compound & space group & functional & remark & ΔE$_{f}$ [eV/atom] \\
\hline
YPt$_{2}$Ge & P6$_{3}$/mmc, no. 194 & DFT (PBEsol) & - & -0.99 \\
CeCd$_{2}$MnO$_{6}$ & P2$_{1}$/c, no. 14 & r²SCAN+U & - & -2.14 \\
Hf$_{3}$Ru$_{2}$Pd & P4/mmm, no. 123 & HSE06 hybrid DFT & doubtful: it includes the strain energy of another functional's geometry & -0.87 \\
Ca$_{6}$GeO$_{8}$ & Fm$\bar{3}$m, no. 225 & DFT (PBEsol) & - & -2.83 \\
Ag$_{2}$MnSiSe$_{4}$ & Pc, no. 7 & HSE06 hybrid DFT & - & -0.56 \\
Hf$_{6}$Nb$_{2}$CrIn$_{3}$ & Cmmm, no. 65 & optPBE-vdW & - & -0.08 \\
Cd$_{2}$InAl$_{3}$O$_{8}$ & R$\bar{3}$m, no. 166 & r²SCAN+D3(BJ)-ATM & doubtful: it includes the strain energy of another functional's geometry & -2.46 \\
HfZr$_{2}$Rh & P4/mmm, no. 123 & r2SCAN meta-GGA & - & -0.42 \\
Sr$_{2}$PdO$_{3}$ & Immm, no. 71 & MACE-MPA-0 (machine-learned potential) & - & -2.18 \\
TiVMo$_{4}$ & P4/mmm, no. 123 & r2SCAN meta-GGA & - & -0.13 \\
CoSb$_{2}$Se$_{4}$ & C2/m, no. 12 & r²SCAN+rVV10 & - & -0.26 \\
iron diboride (FeB$_{2}$) & Pmmn, no. 59 & RPA@r²SCAN & - & -0.16 \\
NbPtSi$_{2}$ & P4/nmm, no. 129 & PET-OMat-S (machine-learned potential) & - & -0.49 \\
SrPtF$_{6}$ & P$\bar{3}$1c, no. 163 & r2SCAN meta-GGA & - & -2.60 \\
BaInNb$_{2}$N$_{5}$ & Pna2$_{1}$, no. 33 & r2SCAN meta-GGA & - & -0.92 \\
Ba$_{5}$Ga$_{2}$ & Ibam, no. 72 & r2SCAN meta-GGA & - & -0.26 \\